DFT results

compound & theory & remark & Schottky barrier to the conduction band [eV] & Schottky barrier to the valence band [eV] \\
\hline
film of CoSi$_{2}$ on Si(111), with segregated Be & r2SCAN with HSE06 band edges & this method failed its lab check & 0.70 & 0.42 \\
I41md TaP(001) on I41/a HfGeO4(001) & r2SCAN+rVV10 with HSE06 band edges & this method failed a lab check: a barrier's change between two metals on one substrate & 0.584 & 5.66 \\